[r2SCAN+rVV10] YbCl₂ (Fm-3m, cubic): unit cell volume = 293.6 Å³, number of atoms in the cell = 12
[DFT (PBEsol)] ZrRuAl₂ (F-43m, cubic): unit cell volume (Z = 4) = 250.9 Å³, volume per atom = 15.68 Å³
[PBE+D3(BJ)] Hf₂Se₃Te (Pm, monoclinic): unit cell volume = 152.9 Å³, number of formula units Z = 1
[DFT (PBEsol)] ordered Cd₀.₅Hg₀.₅Se (Cm, monoclinic): unit cell volume (16 atoms) = 458.1 Å³
[r2SCAN+SOC] Ta₂NbW₅ (Pmm2, orthorhombic): unit cell volume = 135.0 Å³, number of formula units Z = 1
[PET-OMat-S+D3(BJ) (machine-learned potential)] GaSCl (P2₁/m, monoclinic): unit cell volume = 144.3 Å³, number of formula units Z = 2, volume per atom = 24.05 Å³
[DFT (r2SCAN)] RbCdBiCl₆ (P312, trigonal): unit cell volume = 301.2 Å³, number of atoms in the cell = 9, volume per atom = 33.47 Å³
[r2SCAN+rVV10] Li₄In₇AlGe₄Sb₄ (R3m, rhombohedral): unit cell volume (hexagonal axes) = 1543 Å³, number of formula units Z = 3, volume per atom = 25.71 Å³
[DFT (r2SCAN)] ordered Sr₀.₅Ca₀.₅Pt₂ (F-43m, cubic): unit cell volume (24 atoms) = 463.4 Å³
[DFT (r2SCAN)] VNiB₃ (Cmcm, orthorhombic): unit cell volume (20 atoms) = 156.6 Å³
[SevenNet-0 (machine-learned potential)] Mn₂Fe₂Co₃ (R3m, rhombohedral): unit cell volume (hexagonal axes) = 231.9 Å³, number of formula units Z = 3, volume per atom = 11.04 Å³
[DFT (r2SCAN)] Ni₈Pt₆Al (P-1, triclinic): unit cell volume = 191.8 Å³, number of formula units Z = 1, volume per atom = 12.79 Å³
[DFT (PBEsol)] okayamalite (Ca₂B₂SiO₇): unit cell volume (24 atoms) = 242.2 Å³
[DFT (PBE)] Nb₅CN₄ (R-3m, rhombohedral): unit cell volume (hexagonal axes, Z = 3) = 327.4 Å³
[DFT (PBE)] PbSnZr2O6 (P4/mmm): unit cell volume = 146.3 Å³, number of atoms in the cell = 10, volume per atom = 14.63 Å³
[optB86b-vdW] Co6NiGe4 (P3m1): unit cell volume (11 atoms) = 134.0 Å³
[SevenNet-l3i5 (machine-learned potential)] YGe (Pnma, orthorhombic): unit cell volume (Z = 4) = 183.9 Å³, volume per atom = 22.99 Å³
[r2SCAN+rVV10] Ba4SnS5 (I4/m): unit cell volume = 620.8 Å³, number of atoms in the cell = 20, volume per atom = 31.04 Å³
[AM05] Ru₅Rh (P-3m1, trigonal): unit cell volume = 160.7 Å³, number of atoms in the cell = 12
[DFT (LDA)] VN (F-43m, cubic): unit cell volume (Z = 4) = 82.33 Å³
[DFT (r2SCAN)] SrOsRuO₆ (P312, trigonal): unit cell volume = 123.8 Å³, number of atoms in the cell = 9
[r2SCAN+rVV10] FeC₆H₂O₄N₂·2H₂O (P-1, triclinic): unit cell volume = 191.1 Å³, number of formula units Z = 1
[r2SCAN+rVV10] Ba₂GeO₄ (Pna2₁, orthorhombic): unit cell volume (56 atoms) = 935.2 Å³
[DFT (PBEsol)] YHfIr₂ (P4/mmm, tetragonal): unit cell volume = 73.05 Å³, number of atoms in the cell = 4
[DFT (r2SCAN)] ordered Ta₀.₅Nb₀.₅ (Fd-3m, cubic): unit cell volume = 288.4 Å³, number of atoms in the cell = 16
[DFT (r2SCAN)] Nb₃C₂As (P6₃/mmc, hexagonal): unit cell volume = 159.2 Å³, number of formula units Z = 2
[DFT (PBEsol)] PbSn₂SSe₂ (P3m1, trigonal): unit cell volume (6 atoms) = 156.6 Å³
[PET-OMat-S (machine-learned potential)] Sm₂CN₂O₂ (P-3m1, trigonal): unit cell volume (7 atoms) = 106.7 Å³
[DFT (PBEsol)] Sc₃AgAl₃Ge₂ (P-62m, hexagonal): unit cell volume (9 atoms) = 158.7 Å³
[r2SCAN+rVV10] Na2PdCl4 (Cmmm): unit cell volume = 322.8 Å³, number of formula units Z = 2
[r2SCAN+rVV10+SOC] Ga₄GeBi₂Se (I-42m, tetragonal): unit cell volume = 439.2 Å³, number of formula units Z = 2
[MACE-MPA-0 (machine-learned potential)] Pd₆Si₂Ge (P-6, hexagonal): unit cell volume = 133.1 Å³, number of atoms in the cell = 9, volume per atom = 14.79 Å³